Crystal & Space group & Method & Result \\
\hline
PtInSi & P4/nmm & DFT-PBEsol & cell volume (Z = 2) 110.8 Å³ \\
MnP-type cobalt monoarsenide & - & DFT-PBEsol & volume of the conventional unit cell 103.0 Å³; number of atoms in the cell 8; volume per atom 12.87 Å³ \\
GaAl2N3 & Cm & PET-OMat-S (machine-learned potential) & unit cell volume 263.9 Å³; number of formula units Z 4 \\
B2 FeCo & Pm3̄m & DFT-PBEsol & volume of the conventional unit cell 22.00 Å³; number of atoms in the cell 2; volume per atom 11.00 Å³ \\